First-principles data

r2SCAN gives the titanium oxide Ti2O (#166) a net magnetic moment μ of 0.00 μB/atom.
r2SCAN predicts that F6SiYb (#166) has a net magnetic moment μ of 0.00 μB/atom.
HSE06+D3 gives the thallium aluminum selenide TlAlSe2 (#12) a net magnetic moment μ of 0.00 μB/atom.
r2SCAN+rVV10 predicts that the sodium gold bromide NaAuBr4 (#140) has a net magnetic moment μ of 0.00 μB/atom.
r2SCAN gives Cd3I3Sb (#6) a net magnetic moment μ of 0.00 μB/atom.
r2SCAN predicts that Cr6PtSi (Pm-3) has a net magnetic moment μ of 0.00 μB/atom.
r2SCAN+rVV10 gives the lanthanum platinum iodide La2PtI2 (#164) a net magnetic moment μ of 0.00 μB/atom.
r2SCAN+D4 gives Cl11H3N2Si3 (#146) a net magnetic moment μ of 0.00 μB/atom.
r2SCAN predicts that CrIn2STe3 (#59) has a net magnetic moment μ of 0.00 μB/atom.
PBE+U gives CaCoO6Si2 pyroxene a net magnetic moment μ of 0.00 μB/atom.
r2SCAN+rVV10 gives Bi2S3 (P-3m1) a net magnetic moment μ of 0.00 μB/atom.
PBE gives the niobium oxide NbO2 (#14) a net magnetic moment μ of 0.00 μB/atom.
HSE06 gives the lanthanum platinum oxide La2PtO2 (#164) a net magnetic moment μ of 0.00 μB/atom.
r2SCAN+rVV10 predicts that wurtz-stannite CdCu2S4Si has a net magnetic moment μ of 0.00 μB/atom.
r2SCAN+U predicts that the rubidium chromium fluoride RbCr2F7 (#123) has a net magnetic moment μ of 0.00 μB/atom.
r2SCAN gives Fe8Rh11 (I4/mmm) a net magnetic moment μ of 2.06 μB/atom.
r2SCAN+D4 gives ScO(OH)·H2O (#31) a net magnetic moment μ of 0.00 μB/atom.
HSE06 gives the actinium gallium oxide AcGaO3 (#63) a net magnetic moment μ of 0.00 μB/atom.
r2SCAN+rVV10 predicts that K2SnO3 (Cmc21) has a net magnetic moment μ of 0.00 μB/atom.
r2SCAN+rVV10 gives CsSr2Cl5 (I-4m2) a net magnetic moment μ of 0.00 μB/atom.
r2SCAN+U gives the cobalt vanadium fluoride CoVF9 (#1) a net magnetic moment μ of 0.00 μB/atom.
r2SCAN predicts that orthorhombic InO3Y has a net magnetic moment μ of 0.00 μB/atom.
r2SCAN predicts that the scandium platinum arsenide ScPtAs (#186) has a net magnetic moment μ of 0.00 μB/atom.
HSE06+D3 predicts that S2Si (#14) has a net magnetic moment μ of 0.00 μB/atom.